{"compound": "BaOs2AsP", "space_group": "P4/mmm", "method": "r2SCAN meta-GGA", "V/N [Å^3/atom]": 20.9}